## tetragonal In1 Zn3 Zr4 (P4/mmm)
PBEsol results
lowest Γ-point phonon frequency excluding acoustic modes (imaginary reported as negative): 104.9 cm^-1
phonon-limited in-plane resistivity ρab at 300 K: 26.47 μΩ cm
phonon contribution to the c-axis resistivity at 300 K: 40.19 μΩ cm
EPC constant λ: 0.423
electron mean free path at 300 K: 5.694 nm

## tetragonal As2 La2 O2 Pd1 Zn1 (P-4m2), uniaxial [100] strain of +0.8%
r²SCAN results
lowest Γ-point phonon frequency excluding acoustic modes (imaginary reported as negative): 51.68 cm^-1

## rhombohedral Al1 As2 B3 P2 (R3m)
PBEsol results
lowest Γ-point phonon frequency excluding acoustic modes (imaginary reported as negative): 65.29 cm^-1

## orthorhombic Br1 H4 I1 Li2 O2 (Pmm2), uniaxial [001] strain of -1%
LDA results
lowest Γ-point phonon frequency excluding acoustic modes (imaginary reported as negative): 48.04 cm^-1
relative permittivity εr (electronic contribution, averaged over directions): 3.412
zero-frequency electronic refractive index (directional average): 1.847

## tetragonal strontium aluminum tantalate (I4/m), keeping the Sr2AlBiO6 lattice
r²SCAN results
remark: doubtful
lowest Γ-point phonon frequency excluding acoustic modes (imaginary reported as negative): 45.06 cm^-1

## tetragonal Cu1 Mg1 Na1 Se4 Sn1 (I-4)
PBEsol results
lowest Γ-point phonon frequency excluding acoustic modes (imaginary reported as negative): 46.40 cm^-1

## tetragonal La1 O8 V2 Y1 (I-4), -2% equibiaxial strain in (100)
PBEsol results
lowest Γ-point phonon frequency excluding acoustic modes (imaginary reported as negative): 112.1 cm^-1
relative permittivity εr (electronic contribution, averaged over directions): 5.108
zero-frequency electronic refractive index (directional average): 2.260

## orthorhombic As3 Cu1 Ge2 (Imm2)
r²SCAN results
remark: metallic, and in good metals electrons carry most of the heat; the lattice part leaves out scattering by electrons, so may be too high
lowest Γ-point phonon frequency excluding acoustic modes (imaginary reported as negative): 68.79 cm^-1
average κL at 300 K: 18.81 W/mK
isotopically pure lattice thermal conductivity κ_pure at 300 K, averaged over x, y and z: 19.26 W/mK

## trigonal Al5 Pt1 (P-3m1)
PBEsol results
lowest Γ-point phonon frequency excluding acoustic modes (imaginary reported as negative): 71.38 cm^-1

## HfPdGe (F-43m), on the lattice of TiPdGe
vdW-DF2 results
lowest Γ-point phonon frequency excluding acoustic modes (imaginary reported as negative): 170.1 cm^-1

## trigonal Mo3 S3 Se2 Te1 (P3m1), +1.6% strain along [1-100], no Poisson relaxation
rVV10 results
lowest Γ-point phonon frequency excluding acoustic modes (imaginary reported as negative): 19.43 cm^-1

## tetragonal Ag1 As1 Cu2 Se4 (I-42m), keeping the AgCu2AsS4 lattice
PBEsol results
lowest Γ-point phonon frequency excluding acoustic modes (imaginary reported as negative): -57.05 cm^-1

## cubic BaMoO3, +1.2% equibiaxial strain in (001)
HSE06 results
lowest Γ-point phonon frequency excluding acoustic modes (imaginary reported as negative): 138.7 cm^-1

## tetragonal lithium tetraiodoaluminate (I-4)
PET-OMat-S (machine-learned potential) results
lowest Γ-point phonon frequency excluding acoustic modes (imaginary reported as negative): 23.37 cm^-1

## rhombohedral Li7 O6 Ta1 (R3), uniaxial [0001] strain of -1.2%
PBEsol results
lowest Γ-point phonon frequency excluding acoustic modes (imaginary reported as negative): 179.2 cm^-1
relative permittivity εr (electronic contribution, averaged over directions): 3.482
zero-frequency electronic refractive index (directional average): 1.866
birefringence n∥ − n⊥ relative to the optic axis: 0.034

## hexagonal molybdenum phosphide (P-6m2), +3% equibiaxial strain in (11-20)
HSE06 results
lowest Γ-point phonon frequency excluding acoustic modes (imaginary reported as negative): 381.2 cm^-1

## Mg3Y2Hf (P4/mmm)
WC results
lowest Γ-point phonon frequency excluding acoustic modes (imaginary reported as negative): 78.55 cm^-1

## A15 Nb3Au, ε_biax = +3% in the (111) plane, all other strains zero
r²SCAN results
lowest Γ-point phonon frequency excluding acoustic modes (imaginary reported as negative): 69.00 cm^-1

## monoclinic Ge3 O4 (P21/c), uniaxial [001] strain of +1.5%
r²SCAN+rVV10 results
lowest Γ-point phonon frequency excluding acoustic modes (imaginary reported as negative): 107.8 cm^-1

## BaLaIr (P3m1)
PBEsol results
lowest Γ-point phonon frequency excluding acoustic modes (imaginary reported as negative): 70.47 cm^-1
phonon-limited in-plane resistivity ρab at 300 K: 26.96 μΩ cm
phonon contribution to the c-axis resistivity at 300 K: 47.42 μΩ cm
EPC constant λ: 0.175
electron mean free path at 300 K: 12.16 nm

## tetragonal Ca1 Cu1 F1 Te1 (P4/nmm), -1.5% equibiaxial strain in (001)
PBEsol+SOC results
lowest Γ-point phonon frequency excluding acoustic modes (imaginary reported as negative): 51.54 cm^-1

## hexagonal Ge2 Ni6 Si1 (P-62m)
PBEsol results
lowest Γ-point phonon frequency excluding acoustic modes (imaginary reported as negative): 117.5 cm^-1
phonon-limited in-plane resistivity ρab at 300 K: 20.08 μΩ cm
phonon contribution to the c-axis resistivity at 300 K: 13.60 μΩ cm
EPC constant λ: 0.239
electron mean free path at 300 K: 9.538 nm

## cubic Fe2 Ge1 Sn1 (Fm-3m), keeping the Fe2AlGe lattice
r²SCAN results
lowest Γ-point phonon frequency excluding acoustic modes (imaginary reported as negative): 241.5 cm^-1

## CuAu-type NbIr, -1.5% strain along [100], no Poisson relaxation
PBEsol results
lowest Γ-point phonon frequency excluding acoustic modes (imaginary reported as negative): 157.3 cm^-1

## Ga2Se2Te (I41md), -0.5% uniaxial strain along [001]
r²SCAN results
lowest Γ-point phonon frequency excluding acoustic modes (imaginary reported as negative): 45.18 cm^-1
relative permittivity εr (electronic contribution, averaged over directions): 6.266
zero-frequency electronic refractive index (directional average): 2.503
birefringence n∥ − n⊥ relative to the optic axis: -0.097

## cubic rubidium magnesium chloride (Pm-3m)
r²SCAN+D4 results
lowest Γ-point phonon frequency excluding acoustic modes (imaginary reported as negative): 75.81 cm^-1
relative permittivity εr (electronic contribution, averaged over directions): 2.720
zero-frequency electronic refractive index (directional average): 1.649
birefringence n∥ − n⊥ relative to the optic axis: 0.000

## trigonal Hf2 O1 Zr2 (P-3m1)
HSE12s results
lowest Γ-point phonon frequency excluding acoustic modes (imaginary reported as negative): 69.68 cm^-1

## SrAl2S4 (I422), +1.6% biaxial strain in the (110) plane
PBEsol+D3(BJ) results
lowest Γ-point phonon frequency excluding acoustic modes (imaginary reported as negative): 56.64 cm^-1

## orthorhombic Mo2 Si4 Ta1 Ti1 (Pmm2), uniaxial [010] strain of +3%
r²SCAN results
lowest Γ-point phonon frequency excluding acoustic modes (imaginary reported as negative): 88.33 cm^-1

## orthorhombic Al3 As1 P1 Sb1 (C2221)
PET-OMAD-S (machine-learned potential) results
lowest Γ-point phonon frequency excluding acoustic modes (imaginary reported as negative): 70.07 cm^-1
average κL at 300 K: 23.90 W/mK
isotopically pure lattice thermal conductivity κ_pure at 300 K, averaged over x, y and z: 24.18 W/mK

## monoclinic Mo1 Nb1 Se4 (Pm)
rVV10 results
lowest Γ-point phonon frequency excluding acoustic modes (imaginary reported as negative): 89.47 cm^-1

## CuGeBi (F-43m)
LDA results
lowest Γ-point phonon frequency excluding acoustic modes (imaginary reported as negative): 84.72 cm^-1